| crystal | space group | system | theory | electron mobility from full matrix elements, along the best axis [cm²/(V s)] | weighted electron mobility, the mobility times the density-of-states mass to the power 3/2 [cm²/(V s)] | momentum relaxation time of electrons [fs] | size of the Seebeck coefficient with 10¹⁸ electrons per cm³, by that model [μV/K] | electrons' density-of-states mass on HSE06's bands [mₑ] |
|---|---|---|---|---|---|---|---|---|
| tellurium disulfide | C2, monoclinic | carriers: electrons | PBEsol, with HSE06's band energies | 22 | 21 | 10 | 480 | 1.07 |